First-principles data

At the r²SCAN+U level, Tl2UF7 [C2/c] shows a conventional cell volume of 717.6 Å³ and a number of formula units Z of 4.
At the PET-OMAD-S (machine-learned potential) level, SrZn2Sb2 [P-3m1] shows a conventional cell volume of 131.7 Å³ and a number of atoms in the cell of 5.
At the PET-MAD-S 1.6 (machine-learned potential) level, Ge13 Si3 [R3m] shows a conventional cell volume (hexagonal axes) of 1073 Å³, a number of formula units Z of 3 and a volume per atom of 22.35 Å³.
According to hybrid DFT (HSE06), Al1 Ir6 Mg5 [Immm] has a conventional cell volume (Z = 2) of 345.5 Å³.
According to DFT (PBEsol), Mg2CdZnSe4 [Cm] has a conventional cell volume of 410.3 Å³, a number of atoms in the cell of 16 and a volume per atom of 25.65 Å³.
At the EAM (force field) level, L21-TiNi2Al shows a conventional cell volume (Z = 4) of 222.7 Å³ and a volume per atom of 13.92 Å³.
At the MACE-MPA-0 (machine-learned potential) level, Co3 Fe1 Ni3 [Cm] shows a conventional cell volume of 155.1 Å³ and a number of formula units Z of 2.
According to DFT (r2SCAN), Gd1 K3 O6 Sb2 [P-3m1] has a conventional cell volume (Z = 1) of 228.4 Å³.